Calculated properties

DFT (r2SCAN) predicts that Nb$_2$V$_3$Mo$_2$ (R$\bar{3}$m) has an average Nb Bader charge of 0.22 e, an average V Bader charge of 0.42 e and an average Mo Bader charge of -0.84 e.
DFT (r2SCAN) predicts that Sr$_2$CaRh$_4$Sn$_3$ (P$\bar{4}$m2) has an average QTAIM atomic volume of Sr of 19.4 Å^3, an average QTAIM atomic volume of Ca of 13.2 Å^3, an average QTAIM atomic volume of Rh of 25.6 Å^3 and an average QTAIM atomic volume of Sn of 24.2 Å^3.
DFT (r2SCAN) gives YbB$_2$O$_4$ (Pbcn) (at a temperature of 300 K) a κ$_L$ of 3.8 W m⁻¹ K⁻¹, a monoisotopic lattice thermal conductivity of 4.1 W m⁻¹ K⁻¹, a lattice thermal conductivity of a polycrystal with 100 nm grains of 3.4 W m⁻¹ K⁻¹, a lattice thermal diffusivity of 1.7 mm²/s and an isochoric heat capacity per unit volume of 2.27 MJ/(m³ K).
DFT (r2SCAN) gives Cu$_2$HfTe$_2$Se (C2/m) (at a temperature of 600 K) a frequency below which phonons contribute 50% of κ$_L$ of 27 cm-1 and a frequency below which phonons contribute 90% of κ$_L$ of 61 cm-1.
r2SCAN + SOC predicts that holes in SrBiF7 (P21/m) (remark: The holes are so heavy that they may hop rather than move in bands, which the calculation assumes) has a Seebeck coefficient α for a doping density of 1e+18/cm³ at 900 K of 866 uV/K, a Seebeck coefficient α for a doping density of 1e+19/cm³ at 900 K of 667 uV/K, a Seebeck coefficient α for a doping density of 1e+20/cm³ at 900 K of 469 uV/K and a Seebeck coefficient α for a doping density of 1e+21/cm³ at 900 K of 274 uV/K.
PBEsol+DMFT gives FePtPdNi$_5$ (P4/mmm) a calculated VBM–CBM gap of 0.0 eV.
DFT (LDA) predicts that CaBi$_2$S$_3$O (Cm) has an E$_{form}$ of -1.1 eV/atom.
hybrid DFT (HSE06) predicts that Rb2Si2O5 (Ibam) has a calculated E$_g$^dir of 5.95 eV.
r2SCAN+rVV10 gives La$_2$YIn$_3$Te$_6$ (C2/m) a C46 of 12.4 GPa.
DFT (r2SCAN) predicts that ScHf$_3$Ti$_2$ (Amm2) has a density ρ of 8.968 g/cm3, an avg. NN distance r$_{NN}$ of 3.029 Å, a lattice parameter a of 4.892 Å, a lattice constant b of 9.419 Å, a lattice parameter c of 5.434 Å and an avg. distance from Ti to its 12 NNs of 3.084 Å.
r2SCAN+SOC predicts that Bi$_\text{Ge}$ in Sc$_4$Rh$_7$Ge$_6$ (Im$\bar{3}$m) (8.33% Bi-doped) has a DOS within ~0.4 eV of E$_F$ of 0.397 states/eV per atom.
DFT (r2SCAN) gives YRh$_6$Ge$_4$ (P$\bar{6}$m2) an average volume per atom of 15 Å3/atom.
DFT (r2SCAN) predicts that Pd$_3$Au$_3$Zn$_2$ (P$\bar{6}$2m) has a reflectance at a wavelength of 450 nm of 54 %, a reflectance at a wavelength of 550 nm of 56 %, a reflectance at a wavelength of 633 nm of 57 % and a reflectance at a wavelength of 650 nm of 57 %.
r2SCAN shifted to the HSE06 gap predicts that Na$_2$Cr$_2$SiSe$_6$ (C2/m) has a calculated energy difference ΔE (absorption onset minus band gap) of 0.29 eV, a direct absorption edge (α = 10 μm⁻¹) of 2.32 eV, a direct absorption coefficient at 589 nm of 0.00 per μm and a photovoltaic efficiency limit of a 0.5 μm film from direct optical transitions of 15.9 %.
DFT (r2SCAN) predicts that amorphous Ge39As29Te32 (remark: a learned potential made the glass) has a static dielectric constant of 27.828.
hybrid DFT (HSE06) gives FrOsF6 (R-3m) an average volume per atom of 21 Å3/atom.
hybrid DFT (HSE06) gives chalcopyrite copper thiogallate (under uniaxial strain of -1% in the [110] direction) an average lateral strain of 0.283 %.
r2SCAN + SOC predicts that positive charge carriers (holes) in HoHO (holmium hydride oxide) (F$\bar{4}$3m) has a Seebeck coefficient α for a doping density of 1e+18/cm³ at 300 K of 772 uV/K, a Seebeck coefficient α for a doping density of 1e+19/cm³ at 300 K of 573 uV/K, a Seebeck coefficient α for a doping density of 1e+20/cm³ at 300 K of 376 uV/K and a Seebeck coefficient α for a doping density of 1e+21/cm³ at 300 K of 191 uV/K.
r2SCAN+rVV10 shifted to the HSE06 gap predicts that CuC$_6$H$_8$O$_4$·2H$_2$O (P$\bar{1}$) has an index of refraction at 35° to the a-axis for a wavelength of 589 nm of 1.54, a refractive index at 589 nm for light polarized at 53° to b of 1.66 and a 589 nm refractive index for polarization 38° off the c-axis of 1.67.
r2SCAN+D3(BJ) gives P$_\text{S}$ (site 2 of 3) in Ga$_6$Al$_2$Se$_5$S$_3$ (P3m1) (1 of 9 replaced) a lattice parameter a of 3.696 Å, a lattice parameter c of 31.65 Å, an average distance from the dopant site to its 3 nearest neighbors of 2.336 Å and a ΔV/V (per-atom volumes) of -0.145 %.
r2SCAN+U predicts that CuMoSbO$_6$ (P4$_2$nm) has a Cu 3d orbital occupancy per atom of 9.2, a DOS-weighted average of E − E$_{VBM}$ over occupied Cu 3d states of -2.42 eV, a Mo 4d orbital occupancy per atom of 3.5, a DOS-weighted average of E − E$_{VBM}$ over occupied Mo 4d states of -4.72 eV, a Sb 5s orbital occupancy per atom of 0.7 and a DOS-weighted average of E − E$_{VBM}$ over occupied Sb 5s states of -9.38 eV.
r2SCAN+rVV10 predicts that Ba$_2$YInTe$_5$ (010) (Cmc2$_1$) (outermost layer Te, subsurface Te) has a surface formation energy of 0.4 J/m2.
DFT (r2SCAN) predicts that CaCu2O3 (Pmmn) has a magnitude of the Cu quadrupole coupling constant of 24.0 MHz and a highest ν$_{NQR}$(Cu) of 12.3 MHz.
r2SCAN+U gives Y$_2$NiTiO$_6$ (R3) an E(VB) − E(VB−1) in the spin channel of the valence-band maximum of 0.03 eV.